Calculated properties

DFT (r2SCAN) run on Cu2Ag5 [I4/mmm] finished: ΔE_hull = 72 meV per atom, energy of cohesion = 3.09 eV atom⁻¹, D(EF) = 0.27 per eV per atom, unrenormalised electronic heat capacity coefficient = 4.48 mJ/(mol K²), calculated density = 10.11 g/cm³
DFT (r2SCAN) run on SrPt2O6 [P-31m] finished: ΔE_hull = 52 meV per atom, energy of cohesion = 4.51 eV atom⁻¹, D(EF) = 0.13 per eV per atom, unrenormalised electronic heat capacity coefficient = 2.79 mJ/(mol K²), calculated density = 7.49 g/cm³, ΔHf (incl. SOC) = -1.182 eV atom⁻¹
r2SCAN+rVV10 run on Ca12As5N2 [C2/m] finished: ΔE_hull = 102 meV per atom, energy of cohesion = 3.86 eV atom⁻¹, D(EF) = 0.31 per eV per atom, unrenormalised electronic heat capacity coefficient = 13.7 mJ/(mol K²), calculated density = 2.85 g/cm³
DFT (r2SCAN) run on La4CoGa2 [P21/m] finished: ΔE_hull = 79 meV per atom, energy of cohesion = 4.09 eV atom⁻¹, D(EF) = 0.64 per eV per atom, unrenormalised electronic heat capacity coefficient = 10.57 mJ/(mol K²), calculated density = 6.48 g/cm³
DFT (r2SCAN) run on SrNi2Zn [R3m] finished: ΔE_hull = 36 meV per atom, energy of cohesion = 3.28 eV atom⁻¹, D(EF) = 0.74 per eV per atom, unrenormalised electronic heat capacity coefficient = 6.96 mJ/(mol K²), calculated density = 5.82 g/cm³
DFT (r2SCAN) run on Ni7AlSn2As2 [I4/mmm] finished: ΔE_hull = 76 meV per atom, energy of cohesion = 4.29 eV atom⁻¹, D(EF) = 0.39 per eV per atom, unrenormalised electronic heat capacity coefficient = 10.9 mJ/(mol K²), calculated density = 7.58 g/cm³, ΔHf (incl. SOC) = -0.257 eV atom⁻¹
DFT (r2SCAN) run on WMo2Ru5 [Fmm2] finished: ΔE_hull = 29 meV per atom, energy of cohesion = 6.35 eV atom⁻¹, D(EF) = 0.71 per eV per atom, unrenormalised electronic heat capacity coefficient = 13.36 mJ/(mol K²), calculated density = 12.77 g/cm³, ΔHf (incl. SOC) = -0.012 eV atom⁻¹
DFT (r2SCAN) run on NiPd8Pt2 [C2/m] finished: ΔE_hull = 28 meV per atom, energy of cohesion = 4.45 eV atom⁻¹, D(EF) = 1.15 per eV per atom, unrenormalised electronic heat capacity coefficient = 29.9 mJ/(mol K²), calculated density = 13.34 g/cm³, ΔHf (incl. SOC) = -0.018 eV atom⁻¹
DFT (r2SCAN) run on Ti3ReRh2 [P4/mmm] finished: ΔE_hull = 6 meV per atom, energy of cohesion = 6.18 eV atom⁻¹, D(EF) = 0.58 per eV per atom, unrenormalised electronic heat capacity coefficient = 8.22 mJ/(mol K²), calculated density = 10.01 g/cm³, ΔHf (incl. SOC) = -0.755 eV atom⁻¹
DFT (r2SCAN) run on CrPt2Cu [P4/mmm] finished: ΔE_hull = 20 meV per atom, energy of cohesion = 5.00 eV atom⁻¹, D(EF) = 0.45 per eV per atom, unrenormalised electronic heat capacity coefficient = 4.20 mJ/(mol K²), calculated density = 15.02 g/cm³, ΔHf (incl. SOC) = -0.300 eV atom⁻¹
DFT (r2SCAN) run on Au3Sn2Ge2 [C2/m] finished: ΔE_hull = 111 meV per atom, energy of cohesion = 3.47 eV atom⁻¹, D(EF) = 0.32 per eV per atom, unrenormalised electronic heat capacity coefficient = 5.25 mJ/(mol K²), calculated density = 10.57 g/cm³, ΔHf (incl. SOC) = 0.033 eV atom⁻¹
DFT (r2SCAN) run on Nb12MnAl3 [Pmmm] finished: ΔE_hull = 15 meV per atom, energy of cohesion = 5.88 eV atom⁻¹, D(EF) = 0.98 per eV per atom, unrenormalised electronic heat capacity coefficient = 37.0 mJ/(mol K²), calculated density = 7.50 g/cm³